{"compound": "SnHfS₄", "space_group": "C2/m", "system": "two-dimensional structure, 1 layer", "method": "vdW-DF-cx", "cleavage energy Ecl [J/m2]": 0.38}
{"compound": "ScSbSTe2", "space_group": "R3m", "system": "sheet, 1 layer", "method": "optB88-vdW", "cleavage energy Ecl [J/m2]": 0.54}
{"compound": "PtS₂", "space_group": "P3̄m1", "system": "two-dimensional structure, 3 layers", "method": "PBE+D3(BJ)", "cleavage energy Ecl [J/m2]": 0.62}
{"compound": "Pt₃SnS₈", "space_group": "P3̄m1", "system": "two-dimensional structure, 1 layer", "method": "PET-OMat-S+D3(BJ) (machine-learned potential)", "cleavage energy Ecl [J/m2]": 0.49}
{"compound": "ordered Sn₀.₅Ge₀.₅S₀.₅Se₁.₅", "space_group": "Cm", "system": "two-dimensional structure, 4 layers", "method": "PBE+D3(BJ)", "cleavage energy Ecl [J/m2]": 0.39}
{"compound": "TaWS4", "space_group": "Cm", "system": "sheet, 1 layer", "method": "PBE+D3(BJ)", "cleavage energy Ecl [J/m2]": 0.59}
{"compound": "ordered Hf₀.₅Zr₀.₅S₂", "space_group": "C2/m", "system": "two-dimensional structure, 1 layer", "method": "PBE+D3(BJ)", "cleavage energy Ecl [J/m2]": 0.40}
{"compound": "ReMoS₄", "space_group": "C2/m", "system": "two-dimensional structure, 3 layers", "method": "PBE+D3(BJ)", "cleavage energy Ecl [J/m2]": 0.61}
{"compound": "GeBi₂Te₄", "space_group": "R3̄m", "system": "two-dimensional structure, 2 layers", "method": "r²SCAN+rVV10", "cleavage energy Ecl [J/m2]": 0.30}
{"compound": "InSbTe₃", "space_group": "R3m", "system": "two-dimensional structure, 1 layer", "method": "PBE+D3(BJ)", "cleavage energy Ecl [J/m2]": 0.46}
{"compound": "NbTaPdS₆", "space_group": "Cm", "system": "two-dimensional structure, 2 layers", "method": "PBE+D3(BJ)", "cleavage energy Ecl [J/m2]": 0.54}
{"compound": "ZrSnS4", "space_group": "P2/m", "system": "sheet, 1 layer", "method": "LDA", "cleavage energy Ecl [J/m2]": 0.31}
{"compound": "Hf2S3Se", "space_group": "Cm", "system": "sheet, 3 layers", "method": "MACE-MPA-0+D3(BJ) (machine-learned potential)", "cleavage energy Ecl [J/m2]": 0.42}
{"compound": "ordered GaTe₀.₅Se₀.₅", "space_group": "P3m1", "system": "two-dimensional structure, 3 layers", "method": "PET-MAD-S 1.6+D3(BJ) (machine-learned potential)", "cleavage energy Ecl [J/m2]": 0.30}
{"compound": "Pt₃Se₄Te₂", "space_group": "P3m1", "system": "two-dimensional structure, 1 layer", "method": "PBE+D3(BJ)", "cleavage energy Ecl [J/m2]": 0.82}
{"compound": "SnHfSe₄", "space_group": "P2/m", "system": "two-dimensional structure, 1 layer", "method": "PBE+D3(BJ)", "cleavage energy Ecl [J/m2]": 0.38}
{"compound": "ordered Sn₀.₂₅Ge₀.₇₅S₀.₃₇₅Se₀.₆₂₅", "space_group": "Pm", "system": "two-dimensional structure, 1 layer", "method": "LDA", "remark": "doubtful", "cleavage energy Ecl [J/m2]": 0.42}
{"compound": "r-BN", "space_group": "R3m", "system": "two-dimensional structure, 4 layers", "method": "LDA", "cleavage energy Ecl [J/m2]": 0.16}
{"compound": "As2Se3", "space_group": "R-3m", "system": "sheet, 3 layers", "method": "PBE+D3(BJ)", "cleavage energy Ecl [J/m2]": 0.42}
{"compound": "3R-NbS2", "space_group": "R3m", "system": "sheet, 2 layers", "method": "PBE+D3(BJ)", "cleavage energy Ecl [J/m2]": 0.57}
{"compound": "BiSbSe2Te", "space_group": "R3m", "system": "sheet, 2 layers", "method": "r²SCAN+rVV10", "cleavage energy Ecl [J/m2]": 0.31}
{"compound": "TaMoSe4", "space_group": "Cm", "system": "sheet, 5 layers", "method": "r²SCAN+rVV10", "remark": "doubtful", "cleavage energy Ecl [J/m2]": 0.45}
{"compound": "InGaSe2", "space_group": "P-3m1", "system": "sheet, 1 layer", "method": "LDA", "cleavage energy Ecl [J/m2]": 0.15}
{"compound": "Sb₂Se₂Te", "space_group": "R3̄m", "system": "two-dimensional structure, 2 layers", "method": "PBE+D3(BJ)", "cleavage energy Ecl [J/m2]": 0.43}